First-principles data

## ZrSSe (space group P3m1)
rev-vdW-DF2 results
volume of the conventional unit cell: 71.82 Å³
number of formula units Z: 1
volume per atom: 23.94 Å³

## NbAu₄ (space group I4/mmm, #139)
PET-OMAD-S (machine-learned potential) results
unit cell volume (10 atoms): 169.5 Å³
volume per atom: 16.95 Å³

## ZnSe₂·5H₂O (space group P2₁, #4)
r2SCAN+rVV10 results
cell volume V: 697.7 Å³
number of formula units Z: 4

## demicheleite-(Cl) (BiSCl) (space group Pnma)
PBE results
remark: it relaxed far from the starting structure
unit cell volume (12 atoms): 360.8 Å³

## L12 AuCu3 (space group Pm-3m)
PET-OMAD-S (machine-learned potential) results
unit-cell volume (4 atoms): 51.11 Å³
volume per atom: 12.78 Å³

## MgAl₂O₄ (magnesium aluminum oxide) (space group Cmm2, #35)
HSE06 results
unit-cell volume: 1053 Å³
number of formula units Z: 16

## ordered Ga₀.₆₂₅Al₀.₃₇₅Se₀.₈₇₅S₀.₁₂₅ (space group P3m1, #156)
MACE-MPA-0+D3(BJ) (machine-learned potential) results
conventional cell volume (16 atoms): 391.7 Å³

## TiCr2 (space group Fd-3m)
r2SCAN results
volume of the unit cell (24 atoms): 317.6 Å³
volume per atom: 13.23 Å³

## bcc vanadium
r2SCAN results
cell volume V: 26.62 Å³
number of atoms in the cell: 2
volume per atom: 13.31 Å³

## Ti2FePt (space group P4/mmm)
LDA results
conventional cell volume (Z = 1): 53.69 Å³

## Pd₂Au₂Bi (space group P4/mbm, #127)
r2SCAN results
unit cell volume: 188.9 Å³
number of atoms in the cell: 10

## YAl₃Te₄ (space group I422, #97)
r2SCAN results
cell volume: 442.9 Å³
number of formula units Z: 2

## SrAuGaN (space group P4/nmm, #129)
optB88-vdW results
conventional cell volume (8 atoms): 156.0 Å³

## ordered Ge₀.₂₅Si₀.₇₅ (space group C2/m, #12)
HSE06 results
volume of the conventional unit cell: 331.8 Å³
number of atoms in the cell: 16

## SrCu₃Si₂ (space group P6/mmm, #191)
r2SCAN results
unit cell volume (Z = 1): 96.18 Å³

## CuSiBSe₄ (space group I-4, #82)
r2SCAN results
volume of the unit cell: 279.9 Å³
number of atoms in the cell: 14
volume per atom: 19.99 Å³

## Y₃Pd₂Al (space group P4/mmm, #123)
PBEsol results
unit cell volume: 129.0 Å³
number of formula units Z: 1

## Zn3Ta2NbF18 (space group Immm)
PET-MAD-S 1.6 (machine-learned potential) results
unit cell volume (Z = 2): 766.6 Å³

## In (indium) (space group R-3m, #166)
SOGGA results
unit cell volume (hexagonal axes, 9 atoms): 225.9 Å³

## CrSe (space group P42/mmc)
r2SCAN+rVV10 results
unit cell volume (4 atoms): 93.92 Å³
volume per atom: 23.48 Å³

## Sr₂MoO₅ (space group C2/m, #12)
r2SCAN results
unit-cell volume: 549.8 Å³
number of atoms in the cell: 32

## Mn₁₃Ge₂ (space group P-1, #2)
r2SCAN results
unit cell volume: 222.0 Å³
number of formula units Z: 1

## LiAg₂AsSe₄ (space group I-42m, #121)
r2SCAN+rVV10 results
unit-cell volume: 404.6 Å³
number of formula units Z: 2

## Y2Ir4CuGa3 (space group P-4m2)
r2SCAN results
volume of the unit cell: 175.4 Å³
number of atoms in the cell: 10
volume per atom: 17.54 Å³